{"formula": "triclinic C48H20Cl4", "sg": "#2", "xc": "r²SCAN+rVV10", "energy above the convex hull [meV per atom]": 167, "cohesive energy of the solid [eV per atom]": 5.84, "ρ [g/cm^3]": 1.66}